First-principles data

DFT-r2SCAN gives the (010) surface of Sc3Ir2Co in Cmmm (20.1 Å film) a work function of 4.08 eV.
DFT-HSE06 predicts that cubic BaO$_2$ in Pa$\bar{3}$ has a calculated band gap of 4.41 eV.
r2SCAN+rVV10 with HSE06 band edges predicts that $\mathrm{F_{Te}}$ in hexagonal CdTe in P6$_4$22 (in the growth that favours it most) has a formation energy with Fermi level in mid gap of 1.09 eV.
DFT-r2SCAN predicts that MgIn2TiO6 in R3 (at 600 K) has a median free path (heat carriers) of 33 nm, a median speed (heat carriers) of 3.5 km/s and a median lifetime (heat carriers) of 7.4 ps.
r2SCAN+rVV10 with HSE06 band edges gives orthorhombic MgB$_4$(100) with a chalcopyrite-type CuPN$_2$(100) overlayer a valence offset (film less substrate) of -2.01 eV and a conduction offset (film less substrate) of 0.60 eV.
DFT-r2SCAN predicts that Ag3PtF8 in C222 has a mean field temperature of 31 K, a Curie Weiss temperature of 31 K and a magnon bandwidth of 25 meV.
DFT-r2SCAN gives a two-dimensional crystal of monoclinic Sn$_3$Ge$_2$Se$_{10}$ in C2/m (2 layers) a surface electron affinity of 5.60 eV.
DFT-HSE06 gives monoclinic SrCaAg in C2/m a density of states within about 0.2 eV of the Fermi level of 0.619 states/eV per atom.
DFT-r2SCAN predicts that hexagonal MnAl$_3$ in P$\bar{6}$m2 (no spin) has a volume of 14.3 Å³/atom.
DFT-r2SCAN gives Gd3RuO7 in Cmc21 (at 300 K) a lattice thermal conductivity of 2.2 W/(m K), an isotopically pure lattice thermal conductivity of 2.2 W/(m K), a lattice thermal conductivity in 100 nm grains of 1.8 W/(m K), a lattice thermal diffusivity of 0.87 mm²/s, an isochoric heat capacity of 2.52 MJ/(m³ K) and a heat capacity weighted anharmonic linewidth percent of frequency of 4.2.
r2SCAN+rVV10 predicts that tetragonal Sr$_4$SeS$_3$ in P4/mmm has a gap slope with pressure of -43.6 meV/GPa, a calculated gap slope with log volume of 2.27 eV, a calculated least direct gap slope with log volume of 2.27 eV and a hydrostatic bulk modulus of 52.1 GPa.
DFT-r2SCAN gives hexagonal Co$_3$N a nearest neighbours (Co–N) of 1.87 Å.
DFT-r2SCAN predicts that Ni2Pd16B3 in C2/m has a bulk modulus of 171 GPa.
DFT-r2SCAN gives a Ru/InGaP$_2$(110) Schottky junction an interface energy of 0.86 J/m².
DFT-r2SCAN gives hexagonal Sm$_3$FeAlS$_7$ in P6$_3$ a mean field temperature without 4f moments of 293 K, a Curie Weiss temperature without 4f moments of -298 K and a fastest magnon speed of 18 km/s.
DFT-r2SCAN gives TaNbAu2 in Pmma a volume of 17.6 Å³/atom.